First-principles data

Crystal, Symmetry, System, Theory, Remark, Result
TlSe-type InSe2Tl, -, conduction-band electrons, r2SCAN + spin-orbit coupling, "The undoped crystal's own electrons and holes change the coefficient by 10 μV/K or more up to 10¹⁸ per cm³ at 900 K, and the second set's often at heavier doping and lower temperature too. Those values hang on the gap, and on giving electrons and holes the same relaxation time. r2SCAN usually makes a gap too narrow. HSE06 gives these bands a gap of 0.89 eV", highest power factor normalised by the relaxation time at 300 K 3.5 ×10¹⁰ W/(m K² s); highest power factor normalised by the relaxation time at 600 K 12 ×10¹⁰ W/(m K² s); highest power factor normalised by the relaxation time at 900 K 23 ×10¹⁰ W/(m K² s)
FeCr2O4, I41/amd, -, r2SCAN+U and HSE06, -, frequency of the strongest IR mode 457 cm^-1; IR intensity of the most intense mode 2388 km/mol; summed IR intensity ΣI_IR 5722 km/mol; largest ω_LO among the polar modes 708 cm^-1
ReCl2F6, Pc, -, r2SCAN+rVV10, -, absolute local spin moment on Re including SOC 0.41 μB; net μ_spin (SOC) 0.95 μB per formula unit
Ca3Rh, No. 176, -, DFT-r2SCAN, -, modulus of rigidity 13.6 GPa; E-modulus 34.9 GPa; transverse contraction ratio 0.28; mass density 3.08 g/cm³; bulk modulus −V(∂P/∂V) 24.6 GPa; elastic anisotropy (universal index) 2.1
Li4MnNbO12W2, No. 1, -, r2SCAN+U, -, total magnetic moment per atom 0.0 Bohr magnetons per atom
Al9Co3La2, No. 15, -, DFT-r2SCAN, -, V/N 17 Å3/atom
Ag4Al4Sc3, No. 71, -, DFT-r2SCAN, "metallic, and in good metals electrons carry most of the heat", ratio of bulk to shear moduli (K/G) 1.71; longitudinal speed of sound 5.47 km s⁻¹; shear sound velocity 3.14 km s⁻¹; average acoustic velocity 3.49 km s⁻¹; T_Debye 393 K; glass limit of κ_lat 0.94 W/mK
Cu2HgSiTe4, No. 121, "temperature: 600, bands: hse06, carriers: holes, doping: 19", phonons at Γ and the response to a field (r2SCAN+rVV10), -, static dielectric constant ε_s (AMSET input) 16.8; ħω_po 12 meV
Mg2MoN4Sr, No. 31, T = 300 K, DFT-r2SCAN, -, median free path ℓ of the phonons that carry heat 98 nm; median group speed of heat-conducting phonon modes 3.4 km s⁻¹; median relaxation time of heat-carrying phonons 25 ps
AuZn3Zr2, No. 166, -, SOGGA11, -, E_form -0.3 eV atom⁻¹
BaO9Si3Sr2, No. 2, -, DFT-r2SCAN, -, avg. Bader vol. (Ba) 25.4 Å³; avg. Bader vol. (Sr) 16.7 Å³; avg. Bader vol. (Si) 2.8 Å³; avg. Bader vol. (O) 16.7 Å³
Fm-3m HoS(100) on P-43n Ag3PO4(100), -, -, r2SCAN+rVV10 with HSE06 band edges, this method failed a lab check: a barrier's change between two metals on one substrate; 4f levels left out, E_c − E_F at the interface 0.272 eV; E_F − E_v at the interface 1.50 eV